{"formula": "Cu₂BeGeS₄", "sg": "I-4, tetragonal", "case": "bands: hse06, direction: fastest, kelvin: 300, field: 100, length: 50", "xc": "ensemble Monte Carlo (on r2SCAN's valleys corrected by HSE06)", "electron mobility along the field by Monte Carlo [cm²/(V s)]": 190}